Calculated properties

DFT-r2SCAN run on LaMg2Zn2Ga2 (R-3m) finished: elastic stiffness constant C11 = 146 GPa, elastic stiffness constant C12 = 30.7 GPa, elastic stiffness constant C13 = 29.9 GPa, elastic stiffness constant C33 = 98.3 GPa, elastic stiffness constant C44 = 49.4 GPa, elastic stiffness constant C14 = 9.5 GPa
DFT-r2SCAN run on ZnTiTeO6 (P-31c) finished: elastic stiffness constant C11 = 293 GPa, elastic stiffness constant C12 = 154 GPa, elastic stiffness constant C13 = 75.4 GPa, elastic stiffness constant C33 = 180 GPa, elastic stiffness constant C44 = 39.0 GPa, elastic stiffness constant C15 = -13.3 GPa